Calculated properties

According to r2SCAN+rVV10, NdZn(110) (Pm-3m) on a Sb2Te(0001) (P-3m1) substrate has a work of separation per unit area of 1.75 J/m^2, a smallest cross-interface atomic separation of 2.60 Å and a Φ(NdZn) − Φ(Sb2Te) of -1.06 eV.